With r2SCAN, we obtain for In2PSb [I-42d] a volume of the unit cell of 481.4 Å³ and a number of formula units Z of 4. With r2SCAN, we obtain for Mo5Ni2 [C2/m] a volume of the conventional unit cell (Z = 2) of 200.3 Å³ and a volume per atom of 14.31 Å³. Calculations on Mo2RhNi [Pmmm] with r2SCAN yield a unit cell volume (4 atoms) of 54.98 Å³. With PBEsol, we obtain for YAg2In [Fm-3m] a volume of the conventional unit cell of 324.5 Å³ and a number of atoms in the cell of 16. Calculations on HfReSe3Te [P3m1] with r2SCAN+rVV10 (remark: doubtful) yield a conventional cell volume of 147.4 Å³, a number of atoms in the cell of 6 and a volume per atom of 24.57 Å³. With rev-vdW-DF2, we obtain for Hf2B2Bi [P-6m2] a unit cell volume (5 atoms) of 75.80 Å³. With LDA, we obtain for Zr4PtCu [I422] a volume of the conventional unit cell (Z = 2) of 221.5 Å³. Calculations on VSnS4 [Pmn21] with rVV10 yield a volume of the unit cell (Z = 2) of 256.0 Å³ and a volume per atom of 21.34 Å³.